formula & space group & system & theory & remark & result \\
\hline
B1 yttrium arsenide & - & (001) slab, 14.6 Å film & DFT-PBE & - & average nearest-neighbour interatomic distance 2.875 angstrom; film thickness (nucleus to nucleus) 11.80 angstrom; separation of the closest pair of atoms 2.819 angstrom \\
monoclinic Ga2S3 & Cc & - & DFT-PBEsol & doubtful & average nearest-neighbour interatomic distance 2.246 angstrom \\
La2O2Se & P-3m1 & +2.25% uniaxial strain along [0001], other dimensions held & DFT-PBEsol & - & average nearest-neighbour interatomic distance 2.565 angstrom; minimum distance from O to its nearest neighbors 2.421 angstrom; first-shell O bond distance (max.) 2.421 angstrom \\
CaAgGaSb2 & P3m1 & (11-20) surface, 4.5 Å film & DFT-PBEsol & - & average nearest-neighbour interatomic distance 2.738 angstrom; film thickness (nucleus to nucleus) 3.337 angstrom; separation of the closest pair of atoms 2.625 angstrom \\
SnPb2S3 & Immm, No. 71 & (100) slab, 8.3 Å film & DFT-PBEsol & - & average nearest-neighbour interatomic distance 2.664 angstrom; film thickness (nucleus to nucleus) 6.403 angstrom; separation of the closest pair of atoms 2.604 angstrom \\
LiF & Fm-3m & +3% uniaxial strain along [001], other dimensions held & DFT-PBEsol & - & average nearest-neighbour interatomic distance 2.001 angstrom; minimum distance from F to its nearest neighbors 2.001 angstrom; first-shell F bond distance (max.) 2.062 angstrom \\
InAl2N3 & I-4m2, No. 119 & -4.5% biaxial strain in the (001) plane, other dimensions held & DFT-PBEsol & - & average nearest-neighbour interatomic distance 1.887 angstrom; minimum distance from N to its nearest neighbors 1.847 angstrom; first-shell N bond distance (max.) 2.075 angstrom \\
antiperovskite Ca3NSb & - & -3% biaxial strain in the (111) plane, other dimensions held & DFT-PBEsol & - & average nearest-neighbour interatomic distance 2.546 angstrom; minimum distance from Ca to its nearest neighbors 2.358 angstrom; first-shell Ca bond distance (max.) 2.358 angstrom \\